Computed values

compound  symmetry  measured  method  result
Li3BN2  P42/mnm  Li3BN2 (α, tetragonal, P42212): density = 1.75 g/cm³ (experimental density)  r2SCAN  shear modulus 51.7 GPa; Young's modulus 126 GPa; Poisson ratio 0.22; density 1.78 g/cm³; hydrostatic bulk modulus 69.9 GPa; universal anisotropy index 0.72
trigonal GaGeAs<sub>2</sub>  P-3m1  -  r2SCAN+rVV10  shear modulus 30 GPa; Young's modulus 75 GPa
tetragonal Co<sub>4</sub>ZrP<sub>2</sub>  P4<sub>2</sub>/mnm  -  r2SCAN  shear modulus 109 GPa; Young's modulus 277 GPa; Poisson ratio 0.27; density 7.70 g/cm³; hydrostatic bulk modulus 202 GPa; universal anisotropy index 0.29
hexagonal YRbTe<sub>2</sub>  P6<sub>3</sub>/mmc  -  r2SCAN  shear modulus 18 GPa; Young's modulus 45 GPa